{"formula": "Sr4Sb2O", "sg": "I4mm", "xc": "SevenNet-0+D3(BJ) (machine-learned potential)", "remark": "doubtful", "unit cell volume (Z = 2) [Å³]": 415.9}
{"formula": "tetragonal HfZr2N3", "sg": "I4/mmm", "xc": "DFT-PBEsol", "unit cell volume [Å³]": 140.0, "number of atoms in the cell": 12}
{"formula": "monoclinic Li3AlGa2O6", "sg": "C2/m", "xc": "DFT-PBE", "unit cell volume [Å³]": 213.0, "number of atoms in the cell": 24}
{"formula": "orthorhombic In5PAs4", "sg": "Imm2", "xc": "DFT (r2SCAN)", "unit cell volume [Å³]": 558.5, "number of atoms in the cell": 20, "volume per atom [Å³]": 27.92}